DFT results

| compound | space group | case | functional | remark | result |
|---|---|---|---|---|---|
| Lu2Mn3Si5 | P4/mnc | - | r²SCAN | the magnetic order is undecided | maximum local moment m$_{max}$ 2.25 Bohr magnetons; magnetic polarization J 0.13 T; abs((N_↑ − N_↓)/(N_↑ + N_↓)) at E$_{F}$ 12 %; magnetic energy difference ΔE = E$_{other}$ − E$_{FM}$ (lowest-energy other order) -44 meV per magnetic atom |
| PdAg | P$\bar{6}$m2 | - | r²SCAN | - | average Bader charge of Pd -0.13 e; average Bader charge of Ag 0.13 e |
| LiBeAs | P4/nmm | -1.5% biaxial strain in the (100) plane | LDA | - | E(ε) − E(0) 3.231 meV atom⁻¹; average in-plane normal stress (+ tensile, − compressive) -2.533 GPa |
| HfZrO4 | Pc | La on Hf's site next to Y on Hf's site, an ordered alloy | HSE06 | shallow levels aren't counted | lowest stable q -2 e |
| Al$_{2}$BP$_{3}$ | P3m1 | +3% [0001] uniaxial strain | PET-OMat-S (machine-learned potential) | - | average κ$_{L}$ at room temperature 30.84 W/m·K; in-plane (⊥ c) lattice thermal conductivity at room temperature 29.79 W/m·K; c-axis lattice thermal conductivity at room temperature 32.95 W/m·K; directionally averaged lattice thermal conductivity at room temperature without isotope scattering 30.95 W/m·K |
| Si$_{2}$(CN$_{2}$)N$_{2}$ | Aea2 | n-type conduction | HSE06 + spin-orbit coupling | - | Seebeck coefficient at room temperature and a carrier concentration of 1e+18 cm⁻³ -572 uV/K; Seebeck coefficient at room temperature and a carrier concentration of 1e+19 cm⁻³ -374 uV/K; Seebeck coefficient at room temperature and a carrier concentration of 1e+20 cm⁻³ -184 uV/K; Seebeck coefficient at room temperature and a carrier concentration of 1e+21 cm⁻³ -63 uV/K |
| SnIn$_{4}$Te$_{7}$ | P$\bar{3}$m1 | - | mTASK | - | calculated band gap 0.00 eV |
| clinopyroxene CaCoSi$_{2}$O$_{6}$ | - | at 300 kelvin | r²SCAN+U | - | 100 × F$_{cubic}$/F$_{harmonic}$ at classical thermal displacements 14; percent of heat-carrying phonon scattering due to four-phonon processes 7; tunnelling contribution as a percentage of thermal conductivity 8 |